Task: estimate the PET-MAD-S 1.6 (machine-learned potential) result for Hf6ZrTiPd4 [I4mm].
Answer: conventional cell volume 455.5 Å³ and number of formula units Z 2

Q: What does r²SCAN give for CrCoRh2 [Pmmm]?
A: The conventional cell volume is 52.40 Å³ and the number of atoms in the cell is 4.